{"formula": "Ba3Pd6In5", "sg": "Immm, No. 71", "xc": "r2SCAN meta-GGA", "cell volume V [Å³]": 672.0, "number of atoms in the cell": 28}
{"formula": "Fe2Ni", "sg": "Cmcm, No. 63", "xc": "MEAM (force field)", "remark": "doubtful: it relaxed to a cell whose proportions differ from the given one's by over 8%", "cell volume V (Z = 4) [Å³]": 139.7}